CaV₂O₆ in No. 12; DFT-PBEsol; unit cell volume 261.6 Å³; number of atoms in the cell 18
Nb₂CoIr₅ in No. 139; BEEF-vdW; volume of the conventional unit cell (16 atoms) 236.3 Å³